Simulation summary

PBE0 run on monoclinic ZrO2 (space group P21/c), N on O's site next to Ta on Zr's site (remark: N_O–Ta_Zr(+8) may not be converged; N_O–Ta_Zr(+6) may not be converged) finished: E(+8/+6) - E_VBM = 0.65 eV
PBEsol run on Zn2SrCs2Se4 (space group C2/m, no. 12) finished: volume = 30.1 Å³ per atom
PET-MAD-S 1.6 (machine-learned potential) run on Cd3BeSeTe3 (space group Amm2, no. 38) finished: lowest q = 0 optical phonon frequency ν_opt (minus sign if imaginary) = 33.78 1/cm
r2SCAN run on Al2NiV (space group P4/mmm, no. 123) finished: reflectivity for light of wavelength 450 nm = 47 %, reflectivity for light of wavelength 550 nm = 50 %, reflectivity for light of wavelength 633 nm = 46 %, reflectivity for light of wavelength 650 nm = 47 %
r2SCAN run on Pt3MnNb2 (space group Cmmm, no. 65) finished: net magnetic moment μ = 0.00 μB/atom
r2SCAN+rVV10 run on TaAgSrS4 (space group P2_1/m, no. 11) finished: NN Ta–S separation = 2.27 Å, NN Ag–S separation = 2.55 Å, NN Sr–S separation = 2.95 Å
r2SCAN+rVV10 shifted to the HSE06 gap run on UK5Se5 (space group C2/m, no. 12) finished: static refractive index n(0) = 2.14, ion-clamped dielectric constant = 4.56, refractive index n (λ = 589 nm) = 2.62, long-wavelength birefringence = 0.052, refractive-index anisotropy at 589 nm = 0.493, photon energy hν at the 1 per micron onset of direct absorption = 2.06 eV
r2SCAN run on SnGa2MgN4 (space group I-42m, no. 121), at 600 K finished: κ_lat = 30 W/m·K, isotopically pure lattice thermal conductivity = 31 W/m·K, phonon thermal conductivity for a grain size of 100 nm = 13 W/m·K, phonon thermal diffusivity = 9.9 mm²/s, CV per unit volume = 3.00 MJ/(m³ K), specific-heat-weighted anharmonic phonon linewidth in percent of frequency = 0.99
r2SCAN+rVV10 with HSE06 band edges run on Ga4HgAs4Se (space group R3m, no. 160), Ga_Hg, in the growth that favours it most finished: defect formation energy of the +1 charge state for EF at the valence band edge = -0.53 eV, defect formation energy of the 0 charge state for EF at the valence band edge = 0.45 eV
HSE06 with spin–orbit coupling run on interface of GaSb with Ga0.9375Al0.0625Sb on GaSb(110) finished: CBO (Ga0.9375Al0.0625Sb − GaSb) = 0.0207 eV, VBO (GaSb − Ga0.9375Al0.0625Sb) = 0.0265 eV, calculated energy gap of GaSb = 0.593 eV, calculated energy gap of Ga0.9375Al0.0625Sb = 0.640 eV
r2SCAN+rVV10 run on K2Tl3GaBr6 (space group C2/m) finished: energy above hull (E_hull) = 63 meV/atom, atomisation energy per atom = 2.93 eV atom⁻¹, mass density = 4.96 g/cc, E_form (SOC) = -1.148 eV atom⁻¹
r2SCAN+U run on MnBa2O3 (space group C2/c, no. 15) finished: calculated minimum direct band gap = 2.78 eV
HSE06 run on AlCsS2 (space group R-3m, no. 166) finished: ΔEf = -1.15 eV atom⁻¹
r2SCAN run on EuCsTe3O8 (space group P-1, no. 2) finished: net magnetic moment μ = 0.46 μB/atom
HSE06 run on SnCdLi2Br6 (space group R3, no. 146) finished: lowest q = 0 optical phonon frequency ν_opt (minus sign if imaginary) = 47.12 1/cm
r2SCAN+U run on Ti4O3F9 (space group C2) finished: number of 3d electrons per titanium atom in filled states = 1.8, DOS-weighted average of E − E_VBM over occupied Ti 3d states = -6.10 eV, number of 2p electrons per oxygen atom in filled states = 4.7, DOS-weighted average of E − E_VBM over occupied O 2p states = -4.88 eV, number of 2p electrons per fluorine atom in filled states = 5.6, DOS-weighted average of E − E_VBM over occupied F 2p states = -6.70 eV
r2SCAN with HSE06 band edges run on orthorhombic zinc germanium nitride, Vac_Zn, in equilibrium with the phases into which the crystal would decompose finished: defect formation energy of the +2 charge state for EF at the valence band edge = 4.38 eV, defect formation energy of the -1 charge state for EF at the valence band edge = 6.52 eV, defect formation energy of the -2 charge state for EF at the valence band edge = 7.98 eV
r2SCAN+rVV10 run on germanium selenide (space group Cmcm, no. 63) finished: mass density = 4.80 g/cc, energy relative to competing phases = 30 meV/atom, atomisation energy per atom = 3.59 eV atom⁻¹, N(EF) = 0.07 per eV per atom; vs experimental value: GeSe (Pnma): cohesive energy 642 kJ/mol, or 3.33 eV per atom (heats of formation); GeSe (orthorhombic, Pnma): density 5.52 g/cm³
r2SCAN with HSE06 band edges run on orthorhombic lanthanum rhodate, Rh_i finished: free-to-bound emission linewidth at 300 K (hole capture in charge state 0) = 0.32 eV
r2SCAN run on LaYCuZn (space group P4mm) finished: N_5d(EF) of La in states/(eV·La atom) = 1.17, N_4f(EF) of La in states/(eV·La atom) = 0.13, N_4d(EF) of Y in states/(eV·Y atom) = 0.88, N_3d(EF) of Cu in states/(eV·Cu atom) = 0.11, N_3d(EF) of Zn in states/(eV·Zn atom) = 0.015
r2SCAN+U run on Cs3PuCl7 (space group Cm) finished: volume = 37.9 Å³ per atom
r2SCAN run on CrB-type CoTh, (010) face, outermost layer Th, subsurface Co finished: work function = 2.69 eV
rSCAN run on BeNaSb (space group P-6m2, no. 187) finished: calculated band gap = 0.33 eV
DD-RSH-CAM run on HgBeSe2 (space group Pna21), Se on Hg's site finished: E(+2/+1) - E_VBM = 0.24 eV, E_CBM - E(+2/+1) = 2.00 eV, E(+1/0) - E_VBM = 0.55 eV, donor ionization energy (+1/0) = 1.69 eV, E(0/-2) - E_VBM = 1.61 eV, E_CBM - E(0/-2) = 0.63 eV